Simulation summary

[r2SCAN+U+rVV10] CuGeSiO5 (P21/m): E_exfol = 31.8 meV Å⁻², non-dispersion part of the exfoliation energy = 15.2 meV Å⁻²
[r2SCAN+rVV10] 2H-TaS2 (P63/mmc): E_exfol = 22.54 meV Å⁻²
[r2SCAN+D4] SbSe (Cmce): E_exfol = 27.3 meV Å⁻², non-dispersion part of the exfoliation energy = 14.49 meV Å⁻²
[r2SCAN+rVV10] SrPb2O2Cl2 (C2/m): E_exfol = 19.9 meV Å⁻², energy of exfoliation = 74 meV/atom, monolayer ionization energy = 6.40 eV